First-principles data

1. BPd6Zn2 [#225]: r²SCAN electron occupation of the 4d subshell per palladium atom 9.4, E_F-referenced center of mass of the occupied Pd 4d partial DOS -2.71 eV, electron occupation of the 3d subshell per zinc atom 10, E_F-referenced center of mass of the occupied Zn 3d partial DOS -6.80 eV, electron occupation of the 2p subshell per boron atom 2.2, E_F-referenced center of mass of the occupied B 2p partial DOS -5.13 eV
2. HfO8V3 [#12]: PET-OMat-S (machine-learned potential) B_0 219 GPa
3. Cu2ZnI4 [I-42m]: r2SCAN+rVV10 shear modulus G 13 GPa, elastic modulus (E) 34 GPa
4. CaP4Sr2 [#43], at 300 K: r2SCAN+rVV10 κ_L ∥ a (within one 100 nm grain) 1.6 W m-1 K-1, phonon thermal conductivity in the b direction inside one 100 nm grain 1.2 W m-1 K-1, intragranular κ_lat along the c axis (grain size 100 nm) 1.7 W m-1 K-1
5. Cu6NbTaTe8 [#115]: r²SCAN atomic volume 26.5 Å3/atom
6. CaLaCu2O5 [P4/mmm]: r²SCAN (remark: The state that began with all its spins parallel has lost its moments, and lies 54 meV per spin above this order in r2SCAN, which is far less than parallel spins do in the model. So its spins don't follow the model, and none of these values can be relied on) Néel temperature 436 K, magnetic transition temperature (MFA) 641 K, Curie–Weiss temperature -164 K, magnon bandwidth W 560 meV, maximum spin-wave velocity 130 km s⁻¹
7. PuOs2Si2 [I4/mmm]: r²SCAN volume-specific absorption cross-section σ_abs/V of a small sphere in H₂O (400–700 nm) 15 μm²/μm³, volume-specific absorption cross-section σ_abs/V of a small sphere in H₂O (700–1350 nm) 5.7 μm²/μm³
8. Cl5InK4 [#12]: r2SCAN+rVV10 NN K–Cl separation 3.11 Å, NN In–Cl separation 3.16 Å